Task: estimate the HSE result for Fe<sub>2</sub>PS<sub>3</sub> (Pm, no. 6).
Answer: computed least direct gap 0.15 eV

Task: estimate the r²SCAN result for Sc<sub>2</sub>Zr<sub>5</sub>In (Amm2, no. 38).
Answer: electrons per atom (filled shells, Sc 3d) 1.8, band centre from the Fermi level (filled shells, Sc 3d) -1.07 eV, electrons per atom (filled shells, Zr 4d) 3.1, band centre from the Fermi level (filled shells, Zr 4d) -1.16 eV, electrons per atom (filled shells, In 5s) 1.2 and band centre from the Fermi level (filled shells, In 5s) -5.95 eV

Q: What does r2SCAN+rVV10 give for non-crystalline Si–P–O (31 at.% Si, 2 at.% P and 67 at.% O) (remark: a learned potential made the glass)?
A: The harmonic heat capacity (500 K) is 0.968 J/(g K) and the harmonic heat capacity (600 K) is 1.03 J/(g K).

Task: estimate the r²SCAN result for Mg2HgZn2Se5 (I-4m2) (at 0.5 GPa).
Answer: lowest optical phonon at the zone centre (negative if imaginary) 25.14 cm⁻¹, mean electronic relative permittivity 6.051 and long-wavelength refractive index (mean over directions) 2.460

Task: estimate the r²SCAN result for ZrAs (Fm-3m, no. 225).
Answer: nearest neighbours (Zr–As) 2.73 Å

Task: estimate the r2SCAN+rVV10 result for Mg(H<sub>2</sub>SO<sub>4</sub>)<sub>2</sub>(HSO<sub>4</sub>)<sub>2</sub> (P2<sub>1</sub>/c, no. 14).
Answer: mean Bader basin volume (Mg) 4.6 Å³, mean Bader basin volume (H) 1.3 Å³, mean Bader basin volume (S) 3.5 Å³ and mean Bader basin volume (O) 16.2 Å³

Q: What does GGA-PBEsol give for Ti<sub>5</sub>Pd (Cmmm, no. 65) (uniaxial strain ε = +3% along [100])?
A: The density of states within about 0.2 eV of the Fermi level is 1.425 states/eV per atom, the energy relative to the unstrained cell is 1.837 meV/atom and the uniaxial stress, positive in tension is 1.585 GPa.

Q: What does HSE give for the (111) surface of VRuAs (F-43m, no. 216) (terminated by As over Ru, from the bulk band edges)?
A: The surface ionization energy is 5.42 eV.

Q: What does r²SCAN give for YAu<sub>4</sub>Zn<sub>6</sub> (P-6m2, no. 187)?
A: The resistivity times mean free path along worst axis is 16.2 ×10⁻¹⁶ Ω m².

Task: estimate the HSE result for GaO (Immm, no. 71).
Answer: computed least direct gap 3.13 eV and computed band gap with spin-orbit coupling 3.11 eV

Task: estimate the r²SCAN result for weberite-type Sm<sub>3</sub>TaO<sub>7</sub> (Cmcm, no. 63).
Answer: bulk over shear modulus 1.84, longitudinal sound speed 6.02 km/s, transverse sound speed 3.38 km/s, mean sound speed 3.76 km/s, Debye temperature 464 K and minimum lattice thermal conductivity 1.2 W/(m K)

Task: estimate the r2SCAN+rVV10 result for Ba<sub>2</sub>GaPbN (P2<sub>1</sub>/m, no. 11).
Answer: shear modulus 23 GPa and Young's modulus 58 GPa